Calculations on RbRhTeO6 [P312, trigonal] with r²SCAN yield an electron DOS effective mass of 10 m_e, a CB effective density of states at room temperature of 8.1e+20 cm⁻³, a spacing of the two lowest conduction bands in the spin channel of the CBM of 0.07 eV, a hole effective mass of 7.0 m_e, a density-of-states mass md* for holes of 6.2 m_e and an effective density of states at the valence band edge at room temperature of 3.8e+20 cm⁻³.
Calculations on KSr2RuO5 [Immm, orthorhombic] with r²SCAN yield an electron DOS effective mass of 11 m_e, a CB effective density of states at room temperature of 8.9e+20 cm⁻³, a spacing of the two lowest conduction bands in the spin channel of the CBM of 0.00 eV, a hole effective mass of 6.7 m_e, a density-of-states mass md* for holes of 11 m_e and an effective density of states at the valence band edge at room temperature of 9.1e+20 cm⁻³.